| Compound | Space group | System | Functional | Result |
|---|---|---|---|---|
| rock-salt SrS | Fm-3m | +1.2% uniaxial strain along [111] | r²SCAN | strain energy 0.690 meV/atom; uniaxial stress σ (positive in tension) 0.859 GPa |
| Mg2Si | Fm-3m | -2.25% biaxial strain in the (001) plane, other dimensions held | SevenNet-l3i5 (machine-learned potential) | strain energy 9.381 meV/atom; average of the two in-plane principal stresses (tension taken as positive) -3.267 GPa |
| zinc-blende ZnSe | F4̄3m | -1.5% biaxial strain parallel to (001) | Stillinger-Weber (force field) | strain energy 2.920 meV/atom; average of the two in-plane principal stresses (tension taken as positive) -1.385 GPa |
| MgZnO₂ | R3̄m | +4.5% equibiaxial strain in (0001), other strain components zero | PET-MAD-S 1.6 (machine-learned potential) | strain energy 46.27 meV/atom; average of the two in-plane principal stresses (tension taken as positive) 15.78 GPa |
| 2H-SiC | - | +2.4% [0001] uniaxial strain, lateral dimensions fixed | GFN1-xTB (tight binding) | strain energy 9.130 meV/atom; uniaxial stress σ (positive in tension) 10.58 GPa |
| CaC2-type BaO₂ | - | shear strain of +1.5% between the [110] and [001] directions | r²SCAN | strain energy 0.393 meV/atom; shear stress τ 0.466 GPa |
| B₂NP | I4̄2d | +1.5% biaxial strain parallel to (110) | SevenNet-0 (machine-learned potential) | strain energy 3.718 meV/atom; average of the two in-plane principal stresses (tension taken as positive) 4.644 GPa |
| GaAl₂N₃ | P3m1 | +3% uniaxial strain parallel to [0001] | GGA-PBEsol | strain energy 11.61 meV/atom; uniaxial stress σ (positive in tension) 11.58 GPa |
| AlB2-type ScB₂ | - | shear strain of +0.75% between the [112̄0] and [11̄00] directions | PET-OMat-S (machine-learned potential) | strain energy 0.415 meV/atom; shear stress τ 1.736 GPa |
| Pb₂SnS₂Se | I4/mmm | +0.75% biaxial strain parallel to (001) | LDA | strain energy 1.361 meV/atom; average of the two in-plane principal stresses (tension taken as positive) 1.167 GPa |
| Cd4Te3Se | P-43m | +1.5% biaxial strain in the (111) plane | LDA | strain energy 3.301 meV/atom; average of the two in-plane principal stresses (tension taken as positive) 1.188 GPa |
| zinc-blende CdS | F-43m | +1.5% biaxial strain in the (110) plane | Stillinger-Weber (force field) | strain energy 4.597 meV/atom; average of the two in-plane principal stresses (tension taken as positive) 1.945 GPa |
| Co₄NiSi₁₀ | R3̄m | -4.5% biaxial strain parallel to (101̄0) | PET-OMat-S (machine-learned potential) | strain energy 46.45 meV/atom; average of the two in-plane principal stresses (tension taken as positive) -12.42 GPa |
| ZnGeN2 | R-3m | -3.6% biaxial strain in the (0001) plane, other dimensions held | PET-MAD-S 1.6+D3(BJ) (machine-learned potential) | strain energy 51.31 meV/atom; average of the two in-plane principal stresses (tension taken as positive) -26.68 GPa |
| cubic TaC | - | +2.4% uniaxial strain parallel to [001] | MACE-MPA-0 (machine-learned potential) | strain energy 12.09 meV/atom; uniaxial stress σ (positive in tension) 14.05 GPa |
| MgZnSe₂ | P3m1 | -1% biaxial strain parallel to (0001) | PET-MAD-S 1.6+D3(BJ) (machine-learned potential) | strain energy 1.510 meV/atom; average of the two in-plane principal stresses (tension taken as positive) -1.026 GPa |